First-principles data

When Y2Ag2Mg2Ga (Cm, monoclinic) is calculated with DFT-r2SCAN, the average bond length from Ga to its 5 closest atoms is 2.774 Å and the average bond length from Mg to its 5 closest atoms is 2.844 Å.